First-principles data

PET-OMat-S (machine-learned potential) run on tetragonal P1 Rh1 Sm1 (space group I41md, No. 109) finished: conventional cell volume (Z = 4) = 234.0 Å³, volume per atom = 19.50 Å³
PBEsol run on Mg2Cd2Zn4Te5Se3 (space group Pm) finished: conventional cell volume = 455.4 Å³, number of formula units Z = 1
r2SCAN+rVV10 run on tetragonal Al4 Gd3 N7 O4 Si2 (space group P4bm, No. 100) finished: conventional cell volume (40 atoms) = 494.8 Å³, volume per atom = 12.37 Å³
PBEsol run on orthorhombic Fe4 Mn1 Ni2 Pd1 (space group Pmmm, No. 47) finished: conventional cell volume = 94.42 Å³, number of atoms in the cell = 8